DFT results

CrWF6 (space group R-3) / r2SCAN+U shifted to the HSE06 gap / calculated offset of the absorption onset above the band gap: 1.08 eV / optical absorption edge at 10 μm⁻¹ (direct transitions only): 3.42 eV / optical absorption coefficient for vertical transitions at a wavelength of 589 nm: 0.00 per μm / η_max of an ideal 0.5 μm thick solar cell (direct transitions only): 1.3 %
Co3Pd2 (space group R-3m), AFM, alternating (11-20) planes / GGA-PBEsol / density: 10.54 g/cm^3 / mean nearest-neighbour distance: 2.463 Å
In0.59Ga0.24Al0.17Ox glass / r2SCAN+rVV10 (remark: a learned potential made the glass) / density: 5.939 g/cm^3 / modulus of elasticity in tension: 114.368 GPa / mean number of nearest neighbours around a cation: 5.150 / average bond length: 2.044 Å / energy of formation ΔEf: -2.074 eV per atom
CuV3O8 (space group Cm) / r²SCAN / magnetization M: 0.00 μB per atom
Fe2Co3Ga (space group P-3m1) / r²SCAN / on-site magnetic moment m_Ga: -0.07 μ_B
Ag3Bi3SnS8 (space group R-3m) / r2SCAN shifted to the HSE06 gap+SOC / calculated offset of the absorption onset above the band gap: 0.58 eV / optical absorption edge at 10 μm⁻¹ (direct transitions only): 1.74 eV / optical absorption coefficient for vertical transitions at a wavelength of 589 nm: 28 per μm / η_max of an ideal 0.5 μm thick solar cell (direct transitions only): 17.2 %
Fe3NiSi (space group P213) / r²SCAN / magnetization M: 1.73 μB per atom
MgAu3Zn2 (space group P4/mmm) / r²SCAN / small-sphere absorption in water over the 400–700 nm range: 9.6 μm²/μm³ / small-sphere absorption in water over the 700–1350 nm range: 2.5 μm²/μm³
Li2ScO2F (space group P-3m1) / HSE / calculated energy gap: 5.95 eV
LaAt3 (space group Cmcm) / r2SCAN+D4 / average electron effective mass: 2.00 m₀
Sc2AgGa3 (space group Pmm2) / r²SCAN / 3d-projected local density of states at the Fermi level per eV per scandium atom: 0.97 / 4d-projected local density of states at the Fermi level per eV per silver atom: 0.063 / 4s-projected local density of states at the Fermi level per eV per gallium atom: 0.024 / 4p-projected local density of states at the Fermi level per eV per gallium atom: 0.24
ZnHg4SSe4 (space group Imm2), in the unit cell of ZnCd4SSe4 / r²SCAN / mean nearest-neighbour distance: 2.569 Å / mean distance d_avg of the 4 nearest atoms from the Hg site: 2.637 Å
CsRbLi3Br5 (space group Cm) / DSH / calculated minimum direct energy gap: 7.295 eV
Ba2Pt6BSb (space group R-3m) / r²SCAN / hyperbolic spectral bandwidth Δ(ħω): 0.00 eV / ⟨ε2^inter⟩ (800–2500 nm): 36
K2Rb2SeTe (space group R3m) / mBEEF / formation energy referenced to the R-3m phases of Rb4SeTe and K4SeTe: 9.086 meV/atom
Ag3Hg2In3Te8 (space group P-4) / r2SCAN+rVV10 / electron effective mass in the ab plane: 0.048 m₀ / effective mass of electrons along the crystallographic c axis: 0.044 m₀
Hf2Fe5SiB2 (space group P4/mbm) / r²SCAN / total spin magnetization with SOC: 2.48 μB per formula unit
Rh4PtGa (space group Cmmm) / r²SCAN / unscreened plasma frequency: 4.81 eV / rms Fermi velocity ⟨v_F²⟩^(1/2): 3.40 ×10⁵ m/s / interconnect figure of merit ρλ: 7.84 ×10⁻¹⁶ Ω m² / smallest intraband plasma frequency: 3.80 eV / plasma frequency along the direction where it is highest: 5.26 eV / resistivity × MFP along the best axis: 6.66 ×10⁻¹⁶ Ω m²
In2GeTe (space group I-42d) / r²SCAN / lattice thermal conductivity along the a axis at room temperature from the Boltzmann transport equation with r2SCAN: 5.71 W m-1 K-1 / lattice contribution to the thermal conductivity along b at room temperature (Boltzmann transport, r2SCAN meta-GGA): 5.71 W m-1 K-1 / lattice contribution to the c-axis thermal conductivity at room temperature from Boltzmann transport theory at the r2SCAN level: 5.16 W m-1 K-1 / phonon mean-free-path at a normalised accumulated thermal conductivity of 0.5 at room temperature (Peierls–Boltzmann equation, r²SCAN): 102.2 nm / lattice contribution to the thermal conductivity at room temperature (directional average, single isotope per element, r2SCAN + BTE): 5.59 W m-1 K-1 / four-phonon scattering rate of heat-carrying phonons normalized to their total rate at room temperature (Boltzmann equation, r2SCAN functional): 20.2 %
Rh2Cu3Ni3Pd4 (space group I4/mmm) / GGA-PBEsol (remark: doubtful) / magnetization M: 0.33 μB per atom
LiLuTe2 (space group R-3m) / PET-OMAD-S+D3(BJ) (machine-learned potential) / ΔHf: -1.10 eV per atom
hexagonal Y2O2S / GGA-PBEsol (remark: without LO-TO splitting) / highest-frequency Γ mode without LO–TO splitting: 461 cm⁻¹
Hf7ZrO16 (space group I-4m2), (101) facet, terminated by 2 O, with 2 O and Hf3Zr beneath, from the bulk band edges / r²SCAN / surface electron affinity (EA): 2.46 eV
La2Zn3AlGe4 (space group P-4m2) / r²SCAN / Im ε_inter at ħω = 3 eV: 19 / Im ε_inter at ħω = 5 eV: 6.5
Ho2ReB6 (space group Pbam), (010) facet, B-terminated, with HoB beneath / r²SCAN / vacuum work function: 3.46 eV
Mo6AgC (space group P4/nmm) / r²SCAN / ΔHf: 0.04 eV per atom
Ni4AlSi2 (space group P21/m) / r²SCAN / 3d orbital population per Ni atom (occupied states): 8.9 / Ni 3d-band center vs. EF (occupied states): -2.49 eV / 3p orbital population per Al atom (occupied states): 2.3 / Al 3p-band center vs. EF (occupied states): -4.69 eV / 3p orbital population per Si atom (occupied states): 3.0 / Si 3p-band center vs. EF (occupied states): -4.83 eV
YNi4In6 (space group I-42m) / r²SCAN / principal component of the electric field gradient at the yttrium site: 6.18 ×10²¹ V/m² / yttrium electric field gradient (EFG) asymmetry parameter: 0.00 / principal component of the electric field gradient at the nickel site: 2.25 ×10²¹ V/m² / nickel electric field gradient (EFG) asymmetry parameter: 0.81 / abs(CQ) for Ni: 8.79 MHz / maximum nickel nuclear quadrupole resonance (NQR) frequency: 4.85 MHz
Sc3GaO (space group Cmcm) / r²SCAN / 450 nm reflectance: 43 % / 550 nm reflectance: 44 % / 633 nm reflectance: 44 % / 650 nm reflectance: 44 %
CaYMn2O6 (space group Pmn21) / r2SCAN+U / unscreened plasma frequency: 2.62 eV / rms Fermi velocity ⟨v_F²⟩^(1/2): 4.41 ×10⁵ m/s / interconnect figure of merit ρλ: 33.6 ×10⁻¹⁶ Ω m² / smallest intraband plasma frequency: 2.15 eV / plasma frequency along the direction where it is highest: 2.86 eV / resistivity × MFP along the best axis: 28.4 ×10⁻¹⁶ Ω m²
TlAgNpCl6 (space group P-31c) / r2SCAN+rVV10 / hole eff. mass (ab plane): 3.0 m₀ / effective mass of holes in the c direction: 2.6 m₀
Bi5S8 (space group F-43m) / r2SCAN+rVV10 / unscreened plasma frequency: 0.57 eV / rms Fermi velocity ⟨v_F²⟩^(1/2): 1.25 ×10⁵ m/s / interconnect figure of merit ρλ: 250 ×10⁻¹⁶ Ω m² / transport spin polarization Pt: -63 %